Simulation summary

| formula | space group | theory | QP renormalization factor Z$_{VBM}$ | quasiparticle residue at the bottom of the conduction band |
|---|---|---|---|---|
| CuSO$_4$ | Pnma | GW (G0W0@r2SCAN) | 0.67 | 0.64 |
| MnO$_5$Se | C2/c | GW (G0W0@r2SCAN) | 0.66 | 0.67 |
| Ca$_3$Cu$_2$Zn$_2$P$_4$ (calcium copper zinc phosphide) | P$\bar{3}$m1 | GW (G0W0@HSE06) | 0.77 | 0.79 |
| NiGe$_3$P$_4$ | I$\bar{4}$2m | GW (G0W0@HSE06) | 0.74 | 0.74 |
| BaNi4O8 | R-3m | GW (G0W0@HSE06) | 0.71 | 0.70 |
| Cu$_2$CdO$_4$ (copper cadmium oxide) | I4$_1$/a | GW (G0W0@r2SCAN) | 0.67 | 0.67 |
| HgAg$_2$GeSeS$_3$ | Cm | GW (G0W0@r2SCAN) | 0.73 | 0.77 |
| Hf2NiRuSb2 | I-42d | GW (G0W0@r2SCAN) | 0.77 | 0.74 |
| HgCu$_2$GeSeS$_3$ | Cm | GW (G0W0@HSE06) | 0.74 | 0.79 |